Simulation summary

PBEsol run on Ca2Ir4InGe3 in P-4m2 finished: conventional cell volume = 184.4 Å³, number of atoms in the cell = 10
PBEsol run on Fe7Al12 in P-1 finished: cell volume V = 248.7 Å³, number of formula units Z = 1
r²SCAN run on CaNi4AsP2 in P4/mmm finished: cell volume V = 110.3 Å³, number of atoms in the cell = 8, volume per atom = 13.79 Å³
HSE06 run on LaZrPd2Sb2 in P-3m1 finished: unit cell volume = 134.5 Å³, number of atoms in the cell = 6
bond-order (force field) run on Cd3Te2Se in Cm finished: unit cell volume (Z = 4) = 761.5 Å³, volume per atom = 31.73 Å³
Tersoff (force field) run on cubic GaAs finished: cell volume V (8 atoms) = 180.6 Å³
r²SCAN+rVV10 run on CoF3 in R-3c finished: volume of the unit cell (hexagonal axes) = 274.8 Å³, number of atoms in the cell = 24, volume per atom = 11.45 Å³
r²SCAN run on Ag2Cu2TiSe4 in I-42m finished: volume of the unit cell = 403.7 Å³, number of atoms in the cell = 18
r²SCAN run on Sc4Mg3Ag3 in P4/nmm finished: volume of the conventional unit cell = 417.0 Å³, number of atoms in the cell = 20
LDA run on In3BN4 in P-43m finished: unit-cell volume (8 atoms) = 96.86 Å³
PBE run on delta-V2O5 in C2/c finished: volume of the conventional unit cell (Z = 4) = 299.0 Å³, volume per atom = 10.68 Å³
PBEsol run on TaNbCo4 in P-3m1 finished: unit cell volume (12 atoms) = 146.8 Å³
rev-vdW-DF2 run on CsAuZnTe2 in Cmme finished: unit-cell volume (20 atoms) = 697.1 Å³
PBE run on Pb2ZrNbO6 in I4mm finished: unit cell volume (Z = 2) = 286.2 Å³
r²SCAN run on Co3Cu3Al2 in R-3m (remark: doubtful) finished: unit-cell volume (hexagonal axes, Z = 3) = 282.1 Å³, volume per atom = 11.75 Å³
HSE06 run on SrCuZn2Sn in Imm2 finished: conventional cell volume (Z = 2) = 216.5 Å³